With r²SCAN+U, we obtain for ZrPuF6 (space group R-3m, No. 166) an electric field gradient V_zz at Zr of 0.88 ×10²¹ V/m², an asymmetry parameter of the electric field gradient at Zr of 0.00, a magnitude of e²qQ/h at the Zr site of 3.76 MHz, a highest Zr NQR frequency of 1.13 MHz, an electric field gradient V_zz at F of 4.01 ×10²¹ V/m² and an asymmetry parameter of the electric field gradient at F of 0.03.
Calculations on TlNO2 (space group P3_121, No. 152) with DFT (r2SCAN) yield an electric field gradient V_zz at O of -18.9 ×10²¹ V/m², an asymmetry parameter of the electric field gradient at O of 0.55, a magnitude of e²qQ/h at the O site of 11.7 MHz and a highest O NQR frequency of 3.33 MHz.
Calculations on AlPt2TiLa (space group I-4m2, No. 119) with DFT (r2SCAN) yield an electric field gradient V_zz at La of 10.7 ×10²¹ V/m², an asymmetry parameter of the electric field gradient at La of 0.00, a magnitude of e²qQ/h at the La site of 53.4 MHz, a highest La NQR frequency of 11.4 MHz, an electric field gradient V_zz at Ti of 2.30 ×10²¹ V/m² and an asymmetry parameter of the electric field gradient at Ti of 0.00.
With DFT (r2SCAN), we obtain for InNaF3 (space group C2/m, No. 12) an electric field gradient V_zz at Na of 0.63 ×10²¹ V/m², an asymmetry parameter of the electric field gradient at Na of 0.85, a magnitude of e²qQ/h at the Na site of 1.58 MHz, a highest Na NQR frequency of 0.880 MHz, an electric field gradient V_zz at In of -22.8 ×10²¹ V/m² and an asymmetry parameter of the electric field gradient at In of 0.37.